First-principles data

ordered Cs₀.₅Rb₀.₅VCl₄ (R-3, rhombohedral) by r2SCAN+U+rVV10 → energy above the ground-state hull 96 meV/atom, ρ_calc 2.65 g/cm^3
Rb2SnBr3Cl (Immm) by r2SCAN+rVV10 → energy above the ground-state hull 65 meV/atom, cohesive energy 3.11 eV/atom, ρ_calc 3.49 g/cm^3, formation energy per atom including spin-orbit coupling -1.547 eV/atom
KCa₂Ta₃O₁₀ (P4/mmm, tetragonal) by r2SCAN meta-GGA → energy above the ground-state hull 71 meV/atom, cohesive energy 6.71 eV/atom, ρ_calc 5.98 g/cm^3, formation energy per atom including spin-orbit coupling -3.129 eV/atom
La₅Si₂BO₁₃ (Pm, monoclinic) by r2SCAN meta-GGA → energy above the ground-state hull 5 meV/atom, cohesive energy 6.97 eV/atom, ρ_calc 5.63 g/cm^3
Ba3CuPaS6 (Cc) by r2SCAN+rVV10 → energy above the ground-state hull 7 meV/atom, cohesive energy 5.29 eV/atom, ρ_calc 4.94 g/cm^3, formation energy per atom including spin-orbit coupling -2.007 eV/atom
Tl2Co(SeO4)2·6H2O (P21/c) by r2SCAN+U → energy above the ground-state hull 0.0 meV/atom, ρ_calc 4.01 g/cm^3, formation energy per atom including spin-orbit coupling -1.058 eV/atom
C7H9N3O2 (P-1) by r2SCAN+rVV10 → energy above the ground-state hull 239 meV/atom, cohesive energy 4.74 eV/atom, ρ_calc 1.48 g/cm^3
CaCuN (C2/c, monoclinic) by r2SCAN meta-GGA → energy above the ground-state hull 27 meV/atom, cohesive energy 4.22 eV/atom, ρ_calc 4.22 g/cm^3
RbYS₂ (R-3m, rhombohedral) by r2SCAN+rVV10 → energy above the ground-state hull 0.0 meV/atom, cohesive energy 5.01 eV/atom, ρ_calc 3.67 g/cm^3
alpha-FeMoO₄ by r2SCAN+U → energy above the ground-state hull 23 meV/atom, ρ_calc 4.62 g/cm^3 [expt.: density = 4.368 g/cm³ (β (MnMoO4 type, monoclinic), X-ray density)]
C12H11Br4NO2 (P21) by r2SCAN+rVV10 → energy above the ground-state hull 377 meV/atom, cohesive energy 4.52 eV/atom, ρ_calc 2.43 g/cm^3
Sr5Se4S (I4/mmm) by r2SCAN+rVV10 → energy above the ground-state hull 7 meV/atom, cohesive energy 4.76 eV/atom, ρ_calc 4.38 g/cm^3
CdMn₂Br₆ (P-31m, trigonal) by r2SCAN+U+rVV10 → energy above the ground-state hull 2 meV/atom, ρ_calc 4.70 g/cm^3
Ra₃In₄O₉ (R-3m, rhombohedral) by r2SCAN meta-GGA → energy above the ground-state hull 0.0 meV/atom, cohesive energy 4.65 eV/atom, ρ_calc 8.40 g/cm^3, formation energy per atom including spin-orbit coupling -2.176 eV/atom
Sr2Bi2O7 (Imma) by r2SCAN meta-GGA → energy above the ground-state hull 0.0 meV/atom, cohesive energy 4.42 eV/atom, ρ_calc 7.03 g/cm^3, formation energy per atom including spin-orbit coupling -1.789 eV/atom
Ca₂Os₂O₇ (Fd-3m, cubic) by r2SCAN meta-GGA → energy above the ground-state hull 8 meV/atom, cohesive energy 5.67 eV/atom, ρ_calc 7.07 g/cm^3, formation energy per atom including spin-orbit coupling -2.016 eV/atom
Sr₃La₄O₉ (R3, rhombohedral) by r2SCAN meta-GGA → energy above the ground-state hull 113 meV/atom, cohesive energy 6.22 eV/atom, ρ_calc 5.37 g/cm^3
ordered Mg₀.₂₅Cd₀.₅Zn₀.₂₅O (Imma, orthorhombic) by r2SCAN meta-GGA → energy above the ground-state hull 77 meV/atom, cohesive energy 3.79 eV/atom, ρ_calc 6.98 g/cm^3
Cs3Pb2MgBr9 (P-3m1) by r2SCAN+rVV10 → energy above the ground-state hull 31 meV/atom, cohesive energy 3.18 eV/atom, ρ_calc 4.67 g/cm^3, formation energy per atom including spin-orbit coupling -1.561 eV/atom
Ca₂CuScO₃Se (P4/nmm, tetragonal) by r2SCAN meta-GGA → energy above the ground-state hull 87 meV/atom, cohesive energy 5.55 eV/atom, ρ_calc 4.35 g/cm^3
RbK2RuO4 (I-4) by r2SCAN meta-GGA → energy above the ground-state hull 79 meV/atom, cohesive energy 3.91 eV/atom, ρ_calc 3.36 g/cm^3
BaMoO3 (Cm) by r2SCAN+U → energy above the ground-state hull 107 meV/atom, ρ_calc 6.41 g/cm^3 [expt.: BaMoO3 (cubic perovskite, Pm-3m): density = 7.08 g/cm³ (theoretical density)]
CsBeP (C2/m, monoclinic) by r2SCAN+rVV10 → energy above the ground-state hull 0.0 meV/atom, cohesive energy 3.35 eV/atom, ρ_calc 3.59 g/cm^3
Gd3NCl6 (P-1) by r2SCAN meta-GGA → energy above the ground-state hull 0.0 meV/atom, cohesive energy 4.96 eV/atom, ρ_calc 4.77 g/cm^3